Computed values

trilithium niobate [Imma, No. 74] by r²SCAN → net magnetic moment 0.00 μB/formula unit
SnOs₂Zr₃YBaS [P4/nmm, No. 129] by r²SCAN (remark: the magnetic order is undecided) → total magnetic moment 0.31 μB per formula unit
Fe₂MgF₈ [I422, No. 97] by r²SCAN → M_tot per f.u. 0.00 μB
RhLu₃O₆ [R3̄, No. 148] by r2SCAN+rVV10 → total spin moment 0.00 μB per formula unit